Simulation summary

ordered Cs$_{0.5}$Rb$_{1.5}$O [P$\bar{4}$m2]
functional: r²SCAN+rVV10
density: 4.44 g/cm^3
E$_{compound}$ − E$_{competing}$ phases: 23 meV atom⁻¹
atomisation energy per atom: 2.61 eV per atom

GeTe [R$\bar{3}$m], spin-restricted
functional: r²SCAN+rVV10
density: 5.84 g/cm^3
atomisation energy per atom: 3.35 eV per atom
density of states at the Fermi energy: 0.034 per eV per atom
measured: GeTe (R3m): density 6.2 g/cm³, cohesive energy 589 kJ/mol (heats of formation)

CrRuO4 [I41md]
functional: r²SCAN+U
density: 5.86 g/cm^3
density of states at the Fermi energy: 0.066 per eV per atom

SrCuAs [P6$_3$/mmc]
functional: r²SCAN
density: 5.61 g/cm^3
E$_{compound}$ − E$_{competing}$ phases: -83 meV atom⁻¹
atomisation energy per atom: 3.80 eV per atom

V$_2$MnBC$_2$ [Cmcm]
functional: PBE
density: 6.08 g/cm^3
E$_{compound}$ − E$_{competing}$ phases: 14 meV atom⁻¹
atomisation energy per atom: 6.60 eV per atom
density of states at the Fermi energy: 0.40 per eV per atom

ScAlCO [P6$_3$mc]
functional: r²SCAN+D4
density: 3.61 g/cm^3

Cs$_2$Te [Fm$\bar{3}$m]
functional: PBE
density: 3.58 g/cm^3
E$_{compound}$ − E$_{competing}$ phases: -165 meV atom⁻¹
atomisation energy per atom: 2.32 eV per atom
measured: Cs2Te (Pnma): density 4.3 g/cm³ (pycnometric)

Na$_2$Pd$_4$GeSb [Pmn2$_1$]
functional: r²SCAN
density: 7.30 g/cm^3
E$_{compound}$ − E$_{competing}$ phases: 82 meV atom⁻¹
atomisation energy per atom: 3.55 eV per atom
density of states at the Fermi energy: 0.32 per eV per atom